[r²SCAN shifted to the HSE06 gap with spin–orbit coupling] TlCs2AsBr6 (Fm-3m, cubic): direct absorption at 589 nm = 13 per μm, efficiency of an ideal solar cell 0.5 μm thick by direct absorption = 22.3 %
[r²SCAN+rVV10 shifted to the HSE06 gap] Nb4AlTe4Se4 (F-43m, cubic): direct absorption at 589 nm = 19 per μm, efficiency of an ideal solar cell 0.5 μm thick by direct absorption = 24.9 %